r²SCAN+rVV10 gives chalcopyrite cadmium tin phosphide (space group I-42d) a density of 4.82 g/cc, a decomposition energy (negative if stable) of -31 meV per atom and a cohesive energy per atom of 3.14 eV/atom. Experiment gives CdSnP2 (I-42d) a density of 4.86 g/cm³ (chalcopyrite, from lattice constants).
r²SCAN+rVV10 gives amorphous Zr88Y12 oxynitride with 23% N (remark: a learned potential made the glass) a density of 5.48 g/cc.
r2SCAN gives O2Rb2Zn (space group Ibam) a density of 4.73 g/cc, a decomposition energy (negative if stable) of 8 meV per atom and a cohesive energy per atom of 3.15 eV/atom.
r2SCAN gives TiGaSn (space group Cmcm) a density of 7.09 g/cc, a decomposition energy (negative if stable) of 138 meV per atom, a cohesive energy per atom of 3.84 eV/atom and a D(EF) of 0.68 per eV per atom.
r²SCAN+U predicts that BaPbSnF6 (space group P4/nmm) has a density of 6.14 g/cc and a decomposition energy (negative if stable) of 3 meV per atom.
r²SCAN+rVV10 predicts that Mn6GePo4 (space group I4/mmm) has a density of 6.99 g/cc, a decomposition energy (negative if stable) of 25 meV per atom and a cohesive energy per atom of 3.42 eV/atom.
r²SCAN+rVV10 predicts that InGa3Se6 (space group P1) has a density of 5.14 g/cc, a decomposition energy (negative if stable) of 13 meV per atom and a cohesive energy per atom of 3.48 eV/atom.
r²SCAN+rVV10 gives Ag8Cu8Zn8Sn7OsSe32 (space group I-4) a density of 5.88 g/cc, a decomposition energy (negative if stable) of 56 meV per atom and a cohesive energy per atom of 3.37 eV/atom.
r²SCAN+rVV10 gives glassy 71SnO2-29In2O3 (mol%) (remark: a learned potential made the glass) a density of 6.721 g/cc, a modulus of elasticity of 123.992 GPa, an average coordination number of the cations of 5.879, a mean bond length ⟨d⟩ of 2.114 angstrom and a ΔEf of -1.773 eV/atom.
r²SCAN+rVV10 gives glassy As26Ge26Ga17Se31 (remark: a learned potential made the glass) a density of 4.912 g/cc, a modulus of elasticity of 44.313 GPa, an average atomic coordination of 3.303, a mean bond length ⟨d⟩ of 2.471 angstrom and a ΔEf of -0.178 eV/atom.
r2SCAN gives C3GaNSi3 (space group Amm2) a density of 4.03 g/cc, a decomposition energy (negative if stable) of 62 meV per atom and a cohesive energy per atom of 5.94 eV/atom.
r²SCAN+rVV10 gives Ag2SiTe3 (space group Imm2) a density of 5.78 g/cc, a decomposition energy (negative if stable) of 38 meV per atom, a cohesive energy per atom of 3.14 eV/atom and a D(EF) of 0.13 per eV per atom.